Calculated properties

r2SCAN meta-GGA run on La7Ni3 (P63mc) finished: nickel electric field gradient (Vzz) = 5.53 ×10²¹ V/m², EFG asymmetry (Ni) = 0.98, size of the Ni NMR quadrupolar coupling CQ = 21.7 MHz, position of the highest-frequency peak in the nickel NQR spectrum = 12.4 MHz